Calculated properties

Crystal & Symmetry & Functional & net spin moment [μB/atom] \\
\hline
magnesium iron hydride (Mg$_{4}$FeH$_{6}$) & Cmmm, orthorhombic & r²SCAN & 0.00 \\